{"formula": "hexagonal BaNi3S3", "sg": "P63/m", "xc": "r2SCAN", "calculated band gap [eV]": 0.00}
{"formula": "rhombohedral GeP2S6", "sg": "R3", "xc": "r²SCAN+rVV10", "calculated band gap [eV]": 1.17}
{"formula": "monoclinic Sr6P2NSe", "sg": "P21/c", "xc": "HSE06", "calculated band gap [eV]": 0.00}
{"formula": "cubic La3Cu3Sb4", "sg": "I-43d", "xc": "HSE06", "calculated band gap [eV]": 0.53}